| Formula | Case | Functional | Remark | Result |
|---|---|---|---|---|
| hexagonal AuSn(10-11)/cubic GeTe(100) stack | - | r²SCAN+rVV10 with HSE06 band edges | this method failed a lab check: a barrier's change between two metals on one substrate | electron barrier 0.35 eV; hole barrier -0.07 eV |
| hexagonal PdTe(10-10)/tetragonal RuIn3(101) stack | - | r²SCAN+rVV10 with HSE06 band edges | this method failed a lab check: a barrier's change between two metals on one substrate | electron barrier 0.24 eV; hole barrier 0.32 eV |
| hexagonal Ta3AlC2(0001)/orthorhombic RuGa2(001) stack | - | r²SCAN+rVV10 with HSE06 band edges | this method failed a lab check: a barrier's change between two metals on one substrate | electron barrier 0.68 eV; hole barrier -0.09 eV |
| hexagonal Zr(0001)/cubic Ag2MoO4(111) stack | - | r²SCAN+rVV10 with HSE06 band edges | this method failed a lab check: a barrier's change between two metals on one substrate | electron barrier 1.34 eV; hole barrier 2.15 eV |
| ZrNi2Ga on CdS(0001) | - | r²SCAN with HSE06 band edges | this method failed its lab check | electron barrier -0.44 eV; hole barrier 2.61 eV |
| Tl in contact with InAs(110) | - | r²SCAN with HSE06 band edges | this method failed a lab check: a barrier's change between two contacts on one III–V crystal; this method failed a lab check: a barrier's change between two nitrides or other such compounds on Si or Ge | electron barrier -0.30 eV; hole barrier 0.55 eV |
| monolayer PtTe2 in contact with Co(0001) | - | r²SCAN+rVV10 with HSE06 band edges | this method failed a lab check: a barrier's change between two contacts, against spectra | electron barrier 0.917 eV; hole barrier -0.266 eV |
| cubic TaC(100)/tetragonal BPO4(100) stack | - | r²SCAN+rVV10 with HSE06 band edges | this method failed a lab check: a barrier's change between two metals on one substrate | electron barrier 1.21 eV; hole barrier 8.43 eV |
| Y in contact with InP(110) | - | r²SCAN with HSE06 band edges | this method failed a lab check: a barrier's change between two contacts on one III–V crystal; this method failed a lab check: a barrier's change between two nitrides or other such compounds on Si or Ge | electron barrier -0.180 eV; hole barrier 1.52 eV |
| cubic RhSi(100)/monoclinic AlGa3N4(010) [wurtzite (11-20)] stack | - | r²SCAN+rVV10 with HSE06 band edges | this method failed a lab check: a barrier's change between two metals on one substrate | electron barrier 1.42 eV; hole barrier 2.31 eV |
| orthorhombic Mo2C(010)/rhombohedral ScBO3(10-11) stack | - | r²SCAN+rVV10 with HSE06 band edges | this method failed a lab check: a barrier's change between two metals on one substrate | electron barrier 1.93 eV; hole barrier 4.38 eV |
| cubic LaMg(100)/orthorhombic MgSiN2(100) stack | - | r²SCAN+rVV10 with HSE06 band edges | this method failed a lab check: a barrier's change between two metals on one substrate | electron barrier 2.67 eV; hole barrier 2.91 eV |
| ZrNi2Ga in contact with β-Ga2O3(001) | - | r²SCAN with HSE06 band edges | this method failed its lab check | electron barrier 0.10 eV; hole barrier 4.09 eV |
| Sr(111) on KCl(001) (rock salt structure) | - | r²SCAN+rVV10 with HSE06 band edges | - | electron barrier 1.05 eV |
| monoclinic TaSb2(001)/cubic BaSnO3(110) stack | - | r²SCAN+rVV10 with HSE06 band edges | this method failed a lab check: a barrier's change between two metals on one substrate | electron barrier -0.503 eV; hole barrier 3.09 eV |
| orthorhombic TiGe2(111)/cubic HfO2(110) stack | - | r²SCAN+rVV10 with HSE06 band edges | this method failed a lab check: a barrier's change between two metals on one substrate | electron barrier 1.77 eV; hole barrier 3.66 eV |
| S substituting for Si at the NiSi(100)/Si(111) interface | at a coverage of 1.3 × 10¹⁴ atoms cm⁻² | r2SCAN | an idealized interface; this method failed its lab check | electron barrier 0.26 eV; hole barrier 0.51 eV |
| VNi2Ga on α-Ga2O3(0001) | - | r²SCAN with HSE06 band edges | this method failed its lab check | electron barrier 0.84 eV; hole barrier 3.79 eV |
| Im-3m Ta(110) on Pnma LaRhO3(001) | - | r²SCAN+rVV10 with HSE06 band edges | this method failed a lab check: a barrier's change between two metals on one substrate | electron barrier 1.20 eV; hole barrier 0.945 eV |
| TaB2 in contact with c-BN(110) | - | r²SCAN with HSE06 band edges | this method failed its lab check | electron barrier 3.15 eV; hole barrier 2.63 eV |
| orthorhombic Ag3Sn(001)/tetragonal ZnSb2O6(100) stack | - | r²SCAN+rVV10 with HSE06 band edges | this method failed a lab check: a barrier's change between two metals on one substrate | electron barrier -0.268 eV; hole barrier 3.08 eV |
| cubic NiMnSb(111)/rhombohedral InSe(0001) stack | - | r²SCAN+rVV10 with HSE06 band edges | this method failed a lab check: a barrier's change between two metals on one substrate | electron barrier 0.65 eV; hole barrier 0.48 eV |
| Pb(001) on LiF(001) (rock salt structure) | - | r²SCAN+rVV10 with HSE06 band edges | - | electron barrier 6.26 eV |
| monolayer GeS in contact with 1T-TaSe2 | - | r²SCAN+rVV10 with HSE06 band edges | this method failed a lab check: a barrier's change between two contacts, against spectra | electron barrier 1.747 eV; hole barrier 0.652 eV |
| Rh(001) on NaTaO3(120) (orthorhombic perovskite structure) | - | r²SCAN+rVV10 with HSE06 band edges | - | electron barrier 0.59 eV |
| monolayer WS2 in contact with NiSi2(111) | - | r²SCAN+rVV10 with HSE06 band edges | this method failed a lab check: a barrier's change between two contacts, against spectra | electron barrier 0.773 eV; hole barrier 1.29 eV |
| I4/mmm NbPd3(101) on P21/c TaON(100) | - | r²SCAN+rVV10 with HSE06 band edges | this method failed a lab check: a barrier's change between two metals on one substrate | electron barrier 0.292 eV; hole barrier 2.79 eV |
| YB12 in contact with O-terminated diamond(111) | - | r²SCAN with HSE06 band edges | this method failed its lab check | electron barrier 1.29 eV; hole barrier 4.01 eV |
| Hf5Sn3 in contact with Si(110) | - | r²SCAN with HSE06 band edges | this method failed its lab check | electron barrier 0.35 eV; hole barrier 0.77 eV |
| monolayer WSi2N4 in contact with W(110) | - | r²SCAN+rVV10 with HSE06 band edges | this method failed a lab check: a barrier's change between two contacts, against spectra | electron barrier 1.07 eV; hole barrier 1.63 eV |
| Ti5Si3 in contact with CdTe(001) | - | r²SCAN with HSE06 band edges | this method failed a lab check: a barrier's change between two contacts on one III–V crystal; this method failed a lab check: a barrier's change between two nitrides or other such compounds on Si or Ge | electron barrier 0.17 eV; hole barrier 1.08 eV |
| ErPt2 in contact with GaN(000-1) | - | r²SCAN with HSE06 band edges | this method failed its lab check; 4f levels left out | electron barrier 0.03 eV; hole barrier 3.13 eV |